Calculated properties

* trigonal Se (P3221): PBE+D3 (remark: of the electrons alone, at long wavelengths) real part of the refractive index 4.62, n_max − n_min 0.984; vs expt.: refractive index 3 (at 589 nm, in the basal plane, 298 K), size of the birefringence 1.04 (trigonal)